Simulation summary

Cu3F5O (P-1) by DFT-r2SCAN -> energy above hull 81 meV/atom, cohesive energy 3.64 eV/atom, density 5.14 g/cm³